Simulation summary

compound	method	remark	result
Pm-3m ScRh3(100) on Fm-3m TiN(100)	r2SCAN+rVV10	-	interfacial work of separation 2.88 J m-2; shortest interatomic distance across the interface 2.23 angstrom; ΔΦ (ScRh3 relative to TiN) 2.20 eV
Rh(001)/rock salt-type KBr(110) interface	r2SCAN+rVV10	this method failed a lab check: a work of adhesion's change between two substrates	interfacial work of separation 0.720 J m-2; work of adhesion Wad (at most 2γ_metal) 0.715 J m-2; θc 140 °
orthorhombic Sr2Si(100)/hexagonal ZnO(10-10) interface	r2SCAN+rVV10	-	interfacial work of separation 1.64 J m-2; shortest interatomic distance across the interface 2.38 angstrom; interface dipole -1.96 eV
Pb(111)/Fe2P-type Pd2Si(11−21) interface	r2SCAN+rVV10	-	interfacial work of separation 1.49 J m-2; work of adhesion Wad (at most 2γ_metal) 0.93 J m-2; θc 0 °; interlayer distance at the interface 2.13 angstrom
cubic CaSe(100)/t-ZrO2(001) interface	r2SCAN+rVV10	-	interfacial work of separation 0.490 J m-2; shortest interatomic distance across the interface 2.54 angstrom; interface dipole -0.373 eV
cubic RbH(100)/cubic CsF(100) interface	r2SCAN+rVV10	-	interfacial work of separation 0.403 J m-2; shortest interatomic distance across the interface 2.88 angstrom; interface dipole 0.532 eV
Fd-3m NdPt2(110) on P42/mnm ZnF2(100)	r2SCAN+rVV10	this method failed a lab check: work of separation	interfacial work of separation 2.14 J m-2
CaF2-type NiSi2(111)/orthorhombic RuSb2(010) interface	r2SCAN+rVV10	this method failed a lab check: work of separation	interfacial work of separation 1.57 J m-2
P4/mbm Hf3Ge2(100) on Pm-3m CoAl(110)	r2SCAN+rVV10	-	interfacial work of separation 3.09 J m-2; shortest interatomic distance across the interface 2.29 angstrom; ΔΦ (Hf3Ge2 relative to CoAl) -1.60 eV
Fm-3m Cu(100) on Pbca HfO2(010)	r2SCAN+rVV10	this method failed a lab check: work of separation	interfacial work of separation 1.52 J m-2
cubic TiN(100)/Nowotny–Juza LiZnP(110) interface	r2SCAN+rVV10	this method failed a lab check: work of separation	interfacial work of separation 0.791 J m-2
cubic CaSe(100)/hexagonal WS2(0001) interface	r2SCAN+rVV10	-	interfacial work of separation 0.32 J m-2; shortest interatomic distance across the interface 3.34 angstrom; interface dipole -0.09 eV
R3m NiS(11-20) on Fm-3m ZrB12(100)	r2SCAN+rVV10	-	interfacial work of separation 2.53 J m-2; shortest interatomic distance across the interface 1.91 angstrom; ΔΦ (NiS relative to ZrB12) 1.37 eV
cubic SrMg(110)/tetragonal TaP(101) interface	r2SCAN+rVV10	-	interfacial work of separation 2.69 J m-2; shortest interatomic distance across the interface 2.46 angstrom; ΔΦ (SrMg relative to TaP) -2.62 eV
monoclinic Zn2V2O7(021)/tetragonal Si3Ge(112) [diamond structure (110)] interface	r2SCAN+rVV10	-	interfacial work of separation 1.74 J m-2; shortest interatomic distance across the interface 1.69 angstrom; interface dipole 0.38 eV
cubic ThN(100)/orthorhombic SrSnO3(010) interface	r2SCAN+rVV10	this method failed a lab check: work of separation	interfacial work of separation 2.93 J m-2
TiAl(101)/Ti-terminated 211 MAX-type Ti2AlC(0001) interface	r2SCAN+rVV10	-	interfacial work of separation 4.11 J m-2; work of adhesion Wad (at most 2γ_metal) 4.09 J m-2; θc 0 °; interlayer distance at the interface 2.46 angstrom
CuZn(110)/BaO-terminated cubic perovskite-type BaZrO3(001) interface	r2SCAN+rVV10	this method failed a lab check: a work of adhesion's change between two substrates	interfacial work of separation 0.81 J m-2; work of adhesion Wad (at most 2γ_metal) 0.81 J m-2; θc 120 °
Mo(110) on YF3(010) (β-YF3 structure)	r2SCAN+rVV10	this method failed a lab check: a work of adhesion's change between two substrates	interfacial work of separation 0.65 J m-2; work of adhesion Wad (at most 2γ_metal) 0.65 J m-2; θc 144 °
cubic Y2Ti2O7(110)/orthorhombic ScAlN2(110) [wurtzite (10-10)] interface	r2SCAN+rVV10	-	interfacial work of separation 1.58 J m-2; shortest interatomic distance across the interface 1.81 angstrom; interface dipole 0.12 eV
orthorhombic Sb2S3(100)/orthorhombic Sr3As4(110) interface	r2SCAN+rVV10	-	interfacial work of separation 0.723 J m-2; shortest interatomic distance across the interface 2.68 angstrom; interface dipole 0.941 eV
monoclinic NbSb2(10-1)/chalcopyrite-type CuPN2(110) interface	r2SCAN+rVV10	this method failed a lab check: work of separation	interfacial work of separation 1.05 J m-2
tetragonal CaO2(001)/cubic K2SnCl6(100) interface	r2SCAN+rVV10	-	interfacial work of separation 0.19 J m-2; shortest interatomic distance across the interface 2.75 angstrom; interface dipole 0.21 eV
monoclinic Pt6Si5(001)/t-ZrO2(101) interface	r2SCAN+rVV10	this method failed a lab check: work of separation	interfacial work of separation 1.83 J m-2